First-principles data

According to PBEsol+DMFT at 600 K with a fixed double counting, Ti3Si in I-4, tetragonal (double counting: fixed, bands: pbesol, kelvin: 600) has a magnetic-ion character at the poorer band edge in DMFT, set to 0 if gapless or if a wide band determines the gap of 0.00 % and an electronic heat capacity coefficient by DMFT of 14.8 mJ/(mol K²).
According to r2SCAN+DMFT at 600 K with a fixed double counting, Ta2Cr2C3 in C2/m, monoclinic has a magnetic-ion character at the poorer band edge in DMFT, set to 0 if gapless or if a wide band determines the gap of 0.00 % and an electronic heat capacity coefficient by DMFT of 10.22 mJ/(mol K²).